Computed values

LDA+U run on HfTi2O6 (C2) finished: formation energy referenced to the C2/m phases of HfO₂ and TiO₂ = 12.03 meV atom⁻¹